First-principles data

* Al2BaSiSe6 (P1): hybrid DFT (HSE06) lowest q = 0 optical phonon frequency ν_opt (minus sign if imaginary) 44.06 cm⁻¹
* PtZrO4 (I41md): hybrid DFT (HSE06) lowest q = 0 optical phonon frequency ν_opt (minus sign if imaginary) 102.8 cm⁻¹
* NaNiO2 (sodium nickel oxide) (P21/c), +1.5% shear strain between [100] and [010]: DFT (PBEsol) lowest q = 0 optical phonon frequency ν_opt (minus sign if imaginary) 137.9 cm⁻¹
* InBaN (P4/nmm): DFT (PBEsol) lowest q = 0 optical phonon frequency ν_opt (minus sign if imaginary) 60.12 cm⁻¹
* TiSe (titanium monoselenide) (P-6m2): GFN1-xTB (tight binding) lowest q = 0 optical phonon frequency ν_opt (minus sign if imaginary) 192.6 cm⁻¹
* Hf2CrPd (Fm-3m): hybrid DFT (HSE06) lowest q = 0 optical phonon frequency ν_opt (minus sign if imaginary) 149.4 cm⁻¹
* TaP (I41md), -2.4% uniaxial strain along [110], other dimensions held: SG4 lowest q = 0 optical phonon frequency ν_opt (minus sign if imaginary) 148.2 cm⁻¹
* HgPbSnO2Cl2 (Cm): DFT (r2SCAN) lowest q = 0 optical phonon frequency ν_opt (minus sign if imaginary) 40.96 cm⁻¹, one-third of the trace of the high-frequency dielectric tensor 4.914, long-wavelength refractive index n_∞ averaged over polarisation directions 2.217
* ordered Sn0.875Ge0.125 (Cm): PET-OMat-S (machine-learned potential) lowest q = 0 optical phonon frequency ν_opt (minus sign if imaginary) 29.44 cm⁻¹
* ordered Zr2Si0.5Ge0.5 (Imma): DFT (PBEsol) lowest q = 0 optical phonon frequency ν_opt (minus sign if imaginary) 78.79 cm⁻¹
* Sc4SnC2Se (P-6m2): DFT (PBEsol) lowest q = 0 optical phonon frequency ν_opt (minus sign if imaginary) 70.02 cm⁻¹, basal-plane ρ_e-ph at room temperature 22.11 μΩ·cm, electron-phonon coupling constant λ 0.356, 300 K electron mean free path 10.32 nm
* chalcopyrite CuInS2 (I-42d), +3% biaxial strain in the (001) plane, other dimensions held: DFT (PBEsol) lowest q = 0 optical phonon frequency ν_opt (minus sign if imaginary) 74.96 cm⁻¹
* Al3InAs2SbP (Pm), on the lattice of InGa3As2SbP: DFT (PBEsol) lowest q = 0 optical phonon frequency ν_opt (minus sign if imaginary) 40.94 cm⁻¹
* Bi2LuNaO6 (R3): DFT (PBEsol) lowest q = 0 optical phonon frequency ν_opt (minus sign if imaginary) 106.4 cm⁻¹
* Al4NiCuIr2 (C222): PET-OMat-S (machine-learned potential) lowest q = 0 optical phonon frequency ν_opt (minus sign if imaginary) 107.0 cm⁻¹
* CuAlTe2 (Pm), at 2 GPa: r²SCAN+D3(BJ) lowest q = 0 optical phonon frequency ν_opt (minus sign if imaginary) 28.27 cm⁻¹
* BaHfAs2O8 (C2/m): SevenNet-l3i5+D3(BJ) (machine-learned potential) lowest q = 0 optical phonon frequency ν_opt (minus sign if imaginary) 14.08 cm⁻¹
* AgCuS (silver copper sulfide) (Cmcm), -1% biaxial strain in the (001) plane: DFT (PBEsol) lowest q = 0 optical phonon frequency ν_opt (minus sign if imaginary) 33.95 cm⁻¹
* TaIrZn (Imm2), on the lattice of TaIrAu: SevenNet-0 (machine-learned potential) (remark: doubtful: it relaxed to a cell whose proportions differ from the given one's by over 8%) lowest q = 0 optical phonon frequency ν_opt (minus sign if imaginary) 79.34 cm⁻¹
* Zn3Au2Sc3 (P-62m): PET-OMAD-S (machine-learned potential) lowest q = 0 optical phonon frequency ν_opt (minus sign if imaginary) 60.82 cm⁻¹
* Ni3Ti2 (C2/m), on the lattice of Ti2Au3: EAM (force field) lowest q = 0 optical phonon frequency ν_opt (minus sign if imaginary) 62.83 cm⁻¹
* Al2Ru (Fddd), -2% biaxial strain in the (001) plane: PET-MAD-S 1.6 (machine-learned potential) lowest q = 0 optical phonon frequency ν_opt (minus sign if imaginary) 132.7 cm⁻¹
* ordered AlP0.5Sb0.5 (R3m), on the lattice of Ga2PSb: DFT (r2SCAN) lowest q = 0 optical phonon frequency ν_opt (minus sign if imaginary) 46.15 cm⁻¹
* ordered Cd0.8Zn0.2S (I-4m2): hybrid DFT (HSE06) lowest q = 0 optical phonon frequency ν_opt (minus sign if imaginary) 45.10 cm⁻¹